LaV2O6 in C2/m / vdW-DF2 / largest spin moment on one atom: 0.506 μB
Mn3N in P6322, +0.8% biaxial strain in the (10-10) plane / DFT-HSE06 / largest spin moment on one atom: 3.475 μB